Formula & Space group & Method & Result \\
\hline
CuTiF6 & P2/c & r2SCAN+U+rVV10 & cell volume (16 atoms) 193.0 Å³; volume per atom 12.06 Å³ \\
IrTeF & P3m1 & PET-MAD-S 1.6+D3(BJ) (machine-learned potential) & unit cell volume (Z = 1) 55.70 Å³; volume per atom 18.57 Å³ \\
NaSr2Fe2N3 & C2/c & DFT-r2SCAN & cell volume 523.1 Å³; number of atoms in the cell 32; volume per atom 16.35 Å³ \\
Y$_{2}$Ag$_{4}$Ga$_{3}$Si & Amm2, no. 38 & HSEsol & unit-cell volume (20 atoms) 376.2 Å³ \\